r2SCAN meta-GGA gives Zr5Sn3 (#193) a mean E_vac for a set of vacancies of 2.28 eV.